First-principles data

According to r2SCAN+rVV10, VSeI in No. 11 has a total spin moment of 2.00 μB/formula unit.

According to r²SCAN, CoNi2Te2 in No. 166 has a total spin moment of 0.00 μB/formula unit.

At the r2SCAN+rVV10 level, La3Si2As2 in No. 166 shows a total spin moment of 0.00 μB/formula unit.

According to r²SCAN, AlMnIr2 in No. 63 has a total spin moment of 0.00 μB/formula unit.

At the r²SCAN level, Ga2BeO4 in No. 148 shows a total spin moment of 0.00 μB/formula unit.

At the r2SCAN+rVV10 level, CuAs2O4 (copper(II) metaarsenite) in No. 135 shows a total spin moment of 1.00 μB/formula unit.

According to r²SCAN, Mn3FeAl4 in P4/mmm has a total spin moment of 0.60 μB/formula unit.

According to r2SCANh, Be8Sn7SiAs16 in I-4 has a total spin moment of 0.00 μB/formula unit.

According to PBE, SrPb in Cmcm has a total spin moment of 0.00 μB/formula unit.

At the r²SCAN level, MnP-type SnPd shows a total spin moment of 0.00 μB/formula unit.

According to WC, MnCu4Si2S7 in No. 5 (remark: other calculations of this phase find no net moment) has a total spin moment of 5.00 μB/formula unit.

At the r²SCAN level, AuTlGeTe3 in No. 63 shows a total spin moment of 0.00 μB/formula unit.